First-principles data

At the r²SCAN with HSE06 band edges level, the point defect La(Zr) in lanthanum zirconium oxide (La2Zr2O7) (No. 12) shows a transition level above valence band (+2/+1) of 0.78 eV, a transition level below conduction band (+2/+1) of 4.86 eV, a transition level above valence band (0/-1) of 1.47 eV and a transition level below conduction band (0/-1) of 4.17 eV.

At the r²SCAN with HSE06 band edges level, the point defect Mg(Ga) in wolframite-type gallium orthotantalate shows a transition level above valence band (0/-1) of 0.92 eV and a transition level below conduction band (0/-1) of 4.22 eV.

According to r²SCAN with HSE06 band edges, the point defect C(N) in Ba2N2Zn (No. 139) has a transition level above valence band (+1/0) of 0.52 eV, a transition level below conduction band (+1/0) of 0.76 eV, a transition level above valence band (0/-1) of 0.93 eV and a transition level below conduction band (0/-1) of 0.35 eV.

At the HSE06 level, the point defect Sr(Ag) in AgInSTe (No. 9) shows a transition level above valence band (+1/0) of 1.14 eV and a transition level below conduction band (+1/0) of 0.01 eV.

At the r²SCAN with HSE06 band edges level, the point defect H(i) in AsBePSn (No. 24) shows a transition level above valence band (+1/-1) of 0.91 eV and a transition level below conduction band (+1/-1) of 0.47 eV.

At the r²SCAN with HSE06 band edges level, the point defect V(Si) in burpalite (CaF2Na2O7Si2Zr) (at (0.35, 0.62, 0.83) on a 4e lattice site) (remark: further charges may be stable) shows a transition level above valence band (0/-2) of 2.77 eV, a transition level below conduction band (0/-2) of 3.96 eV, a transition level above valence band (-2/-4) of 3.50 eV and a transition level below conduction band (-2/-4) of 3.23 eV.

At the r²SCAN level, the point defect F(i) in glassy Al50N50 (site-averaged) (remark: the same calculation in HSE06 failed its lab check in oxides; a learned potential made the glass) shows a transition level above valence band (0/-1) of 0.30 eV.

According to PBE0, a nearest-neighbor C(Al)–Zr(Al) pair in sapphire (aluminum(III) oxide) (remark: C_Al–Zr_Al(0) has rearranged away from the named sites) has a transition level above valence band (+2/0) of 4.60 eV.